First-principles data

We ran DFT-PBEsol on L11 PtCu in R-3m, no. 166 (P = 20 GPa) and found that its (ρλ)_c is 13.83 10⁻¹⁶ Ω m². When hexagonal close-packed elemental magnesium is calculated with RPBE, the (ρλ)_c is 9.153 10⁻¹⁶ Ω m². When ZrMoC in I41md (on the lattice of TiMoC) is calculated with DFT-r2SCAN, the (ρλ)_c is 28.33 10⁻¹⁶ Ω m². We ran DFT-r2SCAN on rutile-type rhodium(IV) oxide and found that its (ρλ)_c is 12.21 10⁻¹⁶ Ω m². We ran DFT-PBEsol on lanthanum nickel borocarbide (LaNi₂B₂C) in I4/mmm, no. 139 and found that its (ρλ)_c is 18.54 10⁻¹⁶ Ω m². When titanium trialuminide (TiAl₃) in P4/mmm, no. 123 is calculated with DFT-r2SCAN, the (ρλ)_c is 9.138 10⁻¹⁶ Ω m². We ran DFT-r2SCAN on CuRu₃Al₂ in P-3m1, no. 164 (lattice parameters set to NbRu₃Al₂ values) and found that its (ρλ)_c is 10.17 10⁻¹⁶ Ω m². When ordered Hf₀.₅Ti₀.₅N in P4/mmm, no. 123 (m/n superlattice, m = 1, n = 1) is calculated with DFT-r2SCAN, the (ρλ)_c is 6.178 10⁻¹⁶ Ω m². We ran DFT-PBEsol on ordered Zr₀.₅Ti₀.₅N in P4/mmm, no. 123 (m/n superlattice, m = 1, n = 1) and found that its (ρλ)_c is 6.246 10⁻¹⁶ Ω m². We ran DFT-r2SCAN on AuCu3-type YIn₃ in Pm-3m, no. 221 (-1.5% equibiaxial strain in (001)) and found that its (ρλ)_c is 12.34 10⁻¹⁶ Ω m², its strain energy per atom is 4.919 meV/atom and its mean in-plane stress σ∥ (positive = tensile) is -2.086 GPa. We ran DFT-r2SCAN on LaCo₂B₂ in I4/mmm, no. 139 and found that its (ρλ)_c is 12.31 10⁻¹⁶ Ω m². We ran DFT-r2SCAN on B2 cobalt monoaluminide (ε_[001] = -1%, uniaxial) and found that its (ρλ)_c is 20.69 10⁻¹⁶ Ω m², its strain energy per atom is 1.094 meV/atom and its uniaxial stress (+ tensile, − compressive) is -2.988 GPa.